First-principles data

When Sn (space group I-43m) is calculated with DFT-HSE06, the unit cell volume is 1770 Å³ and the number of atoms in the cell is 46. We ran rVV10 on MoW<sub>3</sub>Te<sub>8</sub> (space group No. 187) and found that its unit cell volume is 319.4 Å³, its number of formula units Z is 1 and its volume per atom is 26.62 Å³. We ran PET-OMat-S (machine-learned potential) on Al<sub>3</sub>GaN<sub>3</sub>As (space group No. 38) and found that its unit cell volume is 215.1 Å³, its number of formula units Z is 2 and its volume per atom is 13.45 Å³. When Ru<sub>2</sub>ZrO<sub>5</sub> (space group No. 31) is calculated with DFT-r2SCAN, the unit cell volume (80 atoms) is 926.4 Å³. When Sn<sub>3</sub>Th<sub>5</sub> (space group No. 193) is calculated with DFT-PBEsol, the unit cell volume (16 atoms) is 478.8 Å³. When SnP<sub>2</sub> (space group No. 205) is calculated with revTPSS, the unit cell volume (12 atoms) is 251.2 Å³ and the volume per atom is 20.94 Å³. We ran DFT-r2SCAN on Zn<sub>5</sub>Se<sub>2</sub>Te<sub>3</sub> (space group No. 119) and found that its unit cell volume is 523.3 Å³, its number of formula units Z is 2 and its volume per atom is 26.17 Å³. We ran PET-MAD-S 1.6 (machine-learned potential) on InAgTe<sub>2</sub> (space group No. 115) and found that its unit cell volume (Z = 1) is 135.9 Å³. We ran r2SCAN+rVV10 on CdS2O6F2 (space group P-3) and found that its unit cell volume (Z = 1) is 156.3 Å³. When NiIr<sub>5</sub> (space group No. 123) is calculated with vdW-DF, the unit cell volume (Z = 1) is 86.59 Å³ and the volume per atom is 14.43 Å³. We ran GAM on Bi<sub>2</sub>RuKO<sub>6</sub> (space group No. 146) (remark: doubtful) and found that its unit cell volume (hexagonal axes) is 491.6 Å³ and its number of formula units Z is 3. When SnSiGe4C6 (space group Cm) is calculated with GFN1-xTB (tight binding), the unit cell volume is 295.1 Å³, the number of atoms in the cell is 24 and the volume per atom is 12.30 Å³.